Computed values

r2SCAN+rVV10 with HSE06 band edges gives Pbam Ca2SnO4(101) on Amm2 BaTiO3(010) a valence band offset E_v(Ca2SnO4) − E_v(BaTiO3) of 0.0401 eV and a conduction band offset E_c(Ca2SnO4) − E_c(BaTiO3) of 0.999 eV.
r2SCAN with HSE06 band edges predicts that Au/a-Al2O3 (remark: a learned potential made the glass; doubtful) has a p-type Schottky barrier height of 3.169 eV.
r2SCAN+U gives RbPb2PuO6 [R3, rhombohedral] a volume per atom of 18 A^3/atom.
r2SCAN predicts that La6Pd2PtN [P21/c, monoclinic] has a volume per atom of 28 A^3/atom.
r2SCAN+SOC predicts that Li2PtH2 [Immm, orthorhombic] (remark: The undoped crystal's own electrons and holes change the coefficient by 10 μV/K or more up to 10²¹ per cm³ at 300 K, up to 10²¹ at 600 K and up to 10²¹ at 900 K, and the second set's often at heavier doping and lower temperature too. Those values hang on the overlap, and on giving electrons and holes the same relaxation time. r2SCAN can close a real gap. HSE06 gives these bands no gap) has a thermopower S (undoped, T = 300 K) of 6 uV/K, a thermopower S (undoped, T = 600 K) of 12 uV/K and a thermopower S (undoped, T = 900 K) of 14 uV/K.
r2SCAN+SOC gives CrVO4 [P21, monoclinic] an orbital contribution to the Cr magnetic moment with spins oriented along [−0.42 0 1] of -0.026 μ_B, an orbital contribution to the V magnetic moment with spins oriented along [−0.42 0 1] of -0.004 μ_B, a Cr orbital moment for magnetization along the b axis of -0.026 μ_B and a V orbital moment for magnetization along the b axis of -0.003 μ_B.
r2SCAN predicts that Cu2GeSeTe2 [Cmc21, orthorhombic] has an average DOS within approximately ±0.4 eV of the Fermi level of 0.233 states/eV per atom.
r2SCAN+rVV10 predicts that a random alloy of In0.927La0.073P [F-43m] has a mean first-shell distance R for In–P pairs of 2.56 Å and a mean first-shell distance R for La–P pairs of 2.85 Å.